Simulation summary

BaZrO3(110) with a cubic CdS(110) overlayer was studied in r²SCAN+rVV10, where its interface separation energy equals 1.18 J/m2, its closest atomic contact across the interface equals 2.43 Å and its interface dipole Δ equals 0.95 eV.
BaSrTi2O6(110) [perovskite (100)] with a LiCl(100) overlayer was studied in r²SCAN+rVV10, where its interface separation energy equals 0.578 J/m2, its closest atomic contact across the interface equals 1.93 Å and its interface dipole Δ equals 0.114 eV.
Within r²SCAN+rVV10, AgAlTe2(101) with a GaAs(110) overlayer is found to have an interface separation energy of 0.401 J/m2, a closest atomic contact across the interface of 2.48 Å and an interface dipole Δ of -0.0156 eV.
Within r²SCAN+rVV10, NiTe2(0001) with a ZrC(100) overlayer is found to have an interface separation energy of 0.870 J/m2, a closest atomic contact across the interface of 2.26 Å and a contact potential across the interface of -0.516 eV.